Computed values

SrMg3(P2O7)2 (No. 14)
functional: DFT (r2SCAN)
Pugh's ductility index (B/G): 1.60
longitudinal elastic wave velocity (v_l): 7.18 km s⁻¹
sound velocity v_T (shear mode): 4.19 km s⁻¹
average sound speed v_avg: 4.65 km s⁻¹
Θ_D: 613 K
minimal lattice thermal conductivity (k_min): 1.7 W/mK

NbNi5Cu2 (No. 139)
functional: DFT (r2SCAN)
Nb 4d orbital occupancy per atom: 4.4
occupied Nb 4d band center relative to the Fermi level: -3.49 eV
Ni 3d orbital occupancy per atom: 8.9
occupied Ni 3d band center relative to the Fermi level: -2.00 eV
Cu 3d orbital occupancy per atom: 9.8
occupied Cu 3d band center relative to the Fermi level: -2.88 eV

Ba2Rh2GeSi (P4mm)
functional: r2SCAN+rVV10
reflectance at a wavelength of 450 nm: 36 %
reflectance at a wavelength of 550 nm: 34 %
reflectance at a wavelength of 633 nm: 44 %
reflectance at a wavelength of 650 nm: 46 %

C3H4KN7O (No. 4)
functional: r2SCAN+rVV10
remark: without LO-TO splitting
top zone-centre optical mode: 3493 1/cm

Ca2Pd5P2 (No. 123)
functional: DFT (r2SCAN)
interband ε_2 at 0.5 eV: 29
interband ε_2 at 0.75 eV: 40
interband ε_2 at 1 eV: 40
interband ε_2 at 1.25 eV: 37
interband ε_2 at 1.5 eV: 30
interband ε_2 at 2 eV: 22

LiCd2InSe4 (Cm)
functional: r2SCAN with spin–orbit coupling
spin-orbit splitting energy Δ_0 of the valence band: 0.35 eV
spin-orbit-induced spin splitting in the valence band: 7 meV
linear-in-k valence-band spin-splitting parameter: 0.34 eV Å
conduction-band spin splitting Δ_c: 0.00 meV

lithium dysprosium tetraphosphate (No. 15)
functional: r2SCAN shifted to the HSE06 gap
long-wavelength refractive index: 1.61
electronic contribution to the dielectric constant: 2.58
refractive index at 589 nm: 1.62
long-wavelength Δn: 0.028
optical birefringence at 589 nm: 0.029
Abbe number (ν_d): 82

YAgSi (No. 189)
functional: r2SCAN with spin–orbit coupling
remark: The undoped crystal's own electrons and holes change the coefficient by 10 μV/K or more up to 10²⁰ per cm³ at 300 K, up to 10²¹ at 600 K and up to 10²¹ at 900 K, and the second set's often at heavier doping and lower temperature too. Those values, of which some even have their sign reversed, hang on the overlap, and on giving electrons and holes the same relaxation time. r2SCAN can close a real gap. HSE06 gives these bands no gap
thermopower S (undoped, a direction, 300 K): -6 uV/K
thermopower S (undoped, a direction, 600 K): 5 uV/K
thermopower S (undoped, a direction, 900 K): 19 uV/K
intrinsic c-axis thermopower at 300 K: -26 uV/K
intrinsic c-axis thermopower at 600 K: -27 uV/K
intrinsic c-axis thermopower at 900 K: -21 uV/K

Sc6RuCo (No. 139), neutral Sc vacancy (VSc) (4-fold site), 32-atom supercell
functional: vdW-DF2
remark: doubtful
net spin magnetic moment per cell: 0.025 μB

Y5Pd4Cu (P4/mmm)
functional: DFT (r2SCAN)
density of electronic states at ε_F: 0.61 per eV per atom

TiCoPdGa (No. 119)
functional: HISS
density of states within about 0.4 eV of the Fermi energy: 0.136 states/eV per atom

LiLaS2 (No. 14)
functional: DFT (r2SCAN)
energy spacing of the two uppermost valence bands: 0.33 eV